Calculated properties

Ba7 Bi1 Cu2 (P4bm, #100) / r²SCAN+rVV10 / cell volume (Z = 2): 909.8 Å³
ZrTiN2 (Pmmn) / PBE / cell volume (8 atoms): 87.00 Å³
LaCu2Al (R-3m) / LAK / cell volume (hexagonal axes, Z = 3): 249.0 Å³
Ga3 Ir1 Sr3 (C2/m, #12) / r2SCAN / cell volume (28 atoms): 758.8 Å³
N22 Nb3 Si8 Ti2 W5 (P$\bar{6}$m2, #187) / r2SCAN / cell volume (40 atoms): 415.6 Å³
Ir1 Mg1 Ru1 Ti1 (F$\bar{4}$3m, #216) / LDA / cell volume (Z = 4): 224.7 Å³
Co2 In1 Zr2 (P4/mbm, #127) / BLYP / cell volume (Z = 2): 177.0 Å³
Al1 B6 P1 Sb6 (Imm2, #44) / r2SCAN / cell volume (Z = 2): 516.6 Å³
IrGa (P63/mmc) / optB88-vdW / cell volume: 66.37 Å³ / number of formula units Z: 2
zinc-blende ZnS (F-43m) / LDA / cell volume (Z = 4): 147.8 Å³
CdZnAsBr7 (P63mc) / r²SCAN+D4 / cell volume (Z = 2): 662.2 Å³
Br6 K1 Rb1 Re1 (F$\bar{4}$3m, #216) / PBEsol (remark: not the ground state) / cell volume: 1119 Å³ / number of atoms in the cell: 36
K1 Li1 Te1 (P4/nmm, #129) / MACE-MPA-0+D3(BJ) (machine-learned potential) / cell volume (6 atoms): 167.4 Å³
C$_{6}$H$_{8}$N$_{2}$O$_{2}$ (P2$_{1}$/c, #14) / PET-OMAD-S+D3(BJ) (machine-learned potential) / cell volume (36 atoms): 296.7 Å³
Nb1 O4 Zr1 (P$\bar{4}$m2, #115) / PET-OMat-S (machine-learned potential) / cell volume: 67.67 Å³ / number of atoms in the cell: 6 / volume per atom: 11.28 Å³
Au1 Pd1 S4 V2 (P$\bar{3}$m1, #164) / r2SCAN / cell volume: 132.1 Å³ / number of atoms in the cell: 8 / volume per atom: 16.51 Å³
K3Sr(BO3)2 (P-3m1) / r2SCAN / cell volume: 195.2 Å³ / number of atoms in the cell: 12
As3 Ga2 In1 (P3m1, #156) / PBEsol / cell volume (Z = 1): 147.2 Å³
Cu2 Mg3 Pb1 (P4/mmm, #123) / r2SCAN / cell volume (6 atoms): 112.1 Å³
In1 Sc5 Sn1 Zr1 (Amm2, #38) / r2SCAN / cell volume: 365.5 Å³ / number of atoms in the cell: 16 / volume per atom: 22.84 Å³
ZnAl4As4S (R3m) / r2SCAN / cell volume (hexagonal axes, 30 atoms): 668.6 Å³
Cd1 S3 Se3 Zn5 (P1, #1) / HSE06 / cell volume (12 atoms): 268.7 Å³
PtB2CrO6 (R-3) / PBE+U / cell volume (hexagonal axes): 288.6 Å³ / number of formula units Z: 3
H8 Hf1 Se4 Zr3 (R3m, #160) / PET-OMAD-S (machine-learned potential) / cell volume (hexagonal axes, 48 atoms): 566.2 Å³
C$_{2}$H$_{4}$N$_{4}$ (P2$_{1}$/c, #14) / CHGNet 0.3.0+D3(BJ) (machine-learned potential) / cell volume: 405.7 Å³ / number of formula units Z: 4
Be2 S3 Zn1 (Fdd2, #43) / HSE06 / cell volume (96 atoms): 1536 Å³ / volume per atom: 16.00 Å³
N1 Re3 (P$\bar{6}$m2, #187) / PBEsol / cell volume: 48.34 Å³ / number of atoms in the cell: 4
F3 Li1 O1 Ti1 (P2$_{1}$, #4) / r2SCAN / cell volume: 128.9 Å³ / number of formula units Z: 2
Al1 As4 Ga1 In2 (R3m, #160) / SevenNet-l3i5 (machine-learned potential) / cell volume (hexagonal axes): 640.2 Å³ / number of formula units Z: 3 / volume per atom: 26.68 Å³
Nb1 Ni6 Ti5 (Immm, #71) / PBEsol / cell volume (24 atoms): 315.5 Å³ / volume per atom: 13.15 Å³
Y2Ag5 (Ibam) / r2SCAN / cell volume: 591.1 Å³ / number of formula units Z: 4
ordered InP$_{0.5}$As$_{0.5}$ (P$\bar{4}$m2, #115) / GFN1-xTB (tight binding) / cell volume: 109.0 Å³ / number of atoms in the cell: 4 / volume per atom: 27.25 Å³